First-principles data

DFT-r2SCAN predicts that K3Cr2Co2O8 (Pmmn) has a net magnetic moment of 0.46 μB per formula unit.

r2SCAN+rVV10 predicts that Cs7SbTe2 (P2/m) has a net magnetic moment of 0.00 μB per formula unit.

DFT-r2SCAN gives LaPuZn2Sb2O2 (P4mm) a net magnetic moment of 0.00 μB per formula unit.

DFT (LDA) predicts that full-Heusler FeCo2Ge has a net magnetic moment of 4.80 μB per formula unit.

r2SCAN+rVV10 gives CdAlGeAs3 (P4/nmm) a net magnetic moment of 0.00 μB per formula unit.

DFT-HSE06 gives perovskite CaCrO3 a net magnetic moment of 0.00 μB per formula unit.

DFT-r2SCAN predicts that KPt2Te2 (P63/mmc) has a net magnetic moment of 0.00 μB per formula unit.

DFT-r2SCAN predicts that La5B4N9 (Pbcm) has a net magnetic moment of 0.00 μB per formula unit.

DFT-r2SCAN gives Zr4MoZn3 (P4/mmm) a net magnetic moment of 0.00 μB per formula unit.

DFT-r2SCAN gives Ag2MnSi2O6 (Fdd2) (remark: another spin order may be lower) a net magnetic moment of 4.99 μB per formula unit.

DFT-r2SCAN gives orthorhombic perovskite barium plutonate (remark: the magnetic order is undecided) a net magnetic moment of 4.0 μB per formula unit.

DFT-PBE predicts that Ti3PtB4 (P-6m2) has a net magnetic moment of 0.00 μB per formula unit.

HSE06+D3 predicts that AgAuGa2Te4 (I-4) has a net magnetic moment of 0.00 μB per formula unit.

WC predicts that FeCo2Si (Fm-3m) has a net magnetic moment of 5.21 μB per formula unit.

vdW-DF3-opt2 gives rock-salt CrN (Fm-3m) (remark: in its own antiferromagnetic order) a net magnetic moment of 0.00 μB per formula unit.

DFT-PBE predicts that CrFeCoSi (F-43m) (remark: doubtful) has a net magnetic moment of 2.72 μB per formula unit.

DFT-r2SCAN predicts that LuScS2 (R-3m) has a net magnetic moment of 0.00 μB per formula unit.

DFT-HSE06 gives orthorhombic ZnGeN2 (Pna21) a net magnetic moment of 0.00 μB per formula unit.

DFT-r2SCAN predicts that LiNi5Sn3 (P63/mcm) has a net magnetic moment of 0.00 μB per formula unit.

DFT-r2SCAN gives Sb2O2Te (Fmm2) a net magnetic moment of 0.00 μB per formula unit.

DFT-r2SCAN predicts that SrNbSi2O7 (C2) has a net magnetic moment of 1.00 μB per formula unit.

DFT-PBEsol gives Nb2Fe3Co (R-3m) a net magnetic moment of 2.99 μB per formula unit.

r2SCAN+rVV10 gives Ge3Te2I2 (R-3m) a net magnetic moment of 0.00 μB per formula unit.

DFT-HSE06 gives TbPo (Fm-3m) (remark: other calculations of this phase find no net moment) a net magnetic moment of 6.26 μB per formula unit.

rev-vdW-DF2 gives K2EuGeSe5 (P21/c) (remark: in its own antiferromagnetic order) a net magnetic moment of 0.00 μB per formula unit.

r2SCAN+rVV10 predicts that Cs3NaNp2Te6 (C2/m) has a net magnetic moment of 0.00 μB per formula unit.

r2SCAN+U gives CaTiVO5 (C2/c) a net magnetic moment of 1.00 μB per formula unit.

r2SCAN+U gives NaTiVF6 (C2/c) a net magnetic moment of 2.00 μB per formula unit.

DFT-PBEsol gives FeNiSn (F-43m) a net magnetic moment of 3.34 μB per formula unit.

DFT-PBEsol gives LaScSb (I4/mmm) (remark: the magnetic order is undecided) a net magnetic moment of 0.41 μB per formula unit.

DFT-r2SCAN predicts that Ga4SnC4 (P63mc) has a net magnetic moment of 0.00 μB per formula unit.

DFT-r2SCAN predicts that Ti3P-type Ta3Si has a net magnetic moment of 0.00 μB per formula unit.